DFT results

r2SCAN predicts that Re3In2Se6 in C2/c has a cell volume V of 2127 Å³ and a number of atoms in the cell of 88.
optB86b-vdW predicts that CoCN2 in P63/mmc has a cell volume V of 70.12 Å³ and a number of atoms in the cell of 8.
EAM (force field) gives A15 Ta3Au in Pm-3n a cell volume V (8 atoms) of 151.6 Å³.
PBEsol gives Sr3SbCl3 in Pm-3m a cell volume V (Z = 1) of 239.4 Å³.
MACE-MPA-0 (machine-learned potential) gives Sc2Cr2CSi2 in C2/m a cell volume V (14 atoms) of 201.2 Å³ and a volume per atom of 14.37 Å³.
r2SCAN predicts that Ta3NbC2 in P21/m has a cell volume V of 166.8 Å³, a number of formula units Z of 2 and a volume per atom of 13.90 Å³.
PBEsol gives GeO2 in Pa-3 a cell volume V of 104.5 Å³ and a number of formula units Z of 4.
r2SCAN predicts that Fe2USi2 in I4/mmm has a cell volume V (10 atoms) of 156.2 Å³.
r²SCAN+U predicts that V5O8 in Cc has a cell volume V (52 atoms) of 553.3 Å³.
r²SCAN+rVV10 predicts that C11H9Cl2NO6 in P-1 has a cell volume V of 584.1 Å³ and a number of atoms in the cell of 58.
PBE+D3(BJ) predicts that ordered GaSe0.5S0.5 in P6_3mc has a cell volume V (8 atoms) of 185.9 Å³ and a volume per atom of 23.24 Å³.
MACE-MPA-0 (machine-learned potential) gives Ga3MgSr2 in Cm a cell volume V of 307.8 Å³ and a number of formula units Z of 2.
WC gives Sr3NBi in Pm-3m a cell volume V of 138.9 Å³ and a number of atoms in the cell of 5.
r2SCAN gives Co2ZrSi3 in I4/mmm a cell volume V (Z = 4) of 331.1 Å³.
r2SCAN predicts that zincblende ScP has a cell volume V (8 atoms) of 207.7 Å³ and a volume per atom of 25.96 Å³.
PBE predicts that GaIn3Sb4 in P-43m has a cell volume V of 281.1 Å³ and a number of formula units Z of 1.
r2SCAN gives Fe5Zr in F-43m a cell volume V of 325.2 Å³, a number of atoms in the cell of 24 and a volume per atom of 13.55 Å³.
r2SCAN predicts that SnLa2Sr in P4/mmm has a cell volume V (4 atoms) of 136.3 Å³ and a volume per atom of 34.07 Å³.
r2SCAN predicts that InAlMg2 in P2/m has a cell volume V of 85.13 Å³ and a number of formula units Z of 1.
r2SCAN gives InTe in C2/m a cell volume V of 311.4 Å³, a number of atoms in the cell of 8 and a volume per atom of 38.93 Å³.
MACE-MPA-0 (machine-learned potential) predicts that GeBi2Se2Te2 in Pmm2 has a cell volume V (Z = 2) of 449.0 Å³.
r2SCAN predicts that Mn2Ge in Pnma has a cell volume V of 180.7 Å³, a number of formula units Z of 4 and a volume per atom of 15.06 Å³.
PBEsol predicts that Mn2CaNAs in Cmcm (remark: not the ground state) has a cell volume V (20 atoms) of 266.7 Å³ and a volume per atom of 13.34 Å³.
PBE+D4 predicts that GaLiSSe in P3m1 has a cell volume V of 168.9 Å³ and a number of atoms in the cell of 8.